DFT results

With self-consistent phonons (a learned potential corrected by r2SCAN, on DFT's structure as the potential relaxed it when warm), we obtain for roquesite (CuInS$_{2}$) a temperature from which it is stable by SCPH in a potential corrected to r2SCAN of 0.0 K, an anharmonicity σ, without zero-point motion, at 300 K by SCPH in a potential corrected to r2SCAN of 0.27, a static frequency of the softest mode that doubles the cell at 300 K by SCPH in a potential corrected to r2SCAN of 50 cm⁻¹, a static frequency of the lowest optical mode at Γ at 300 K by SCPH in a potential corrected to r2SCAN of 67 cm⁻¹, a static frequency of the lowest optical mode at Γ, if it's polar, at 300 K by SCPH in a potential corrected to r2SCAN of 67 cm⁻¹ and a lowest static frequency in the superlattice at 300 K by SCPH in a potential corrected to r2SCAN of 34 cm⁻¹.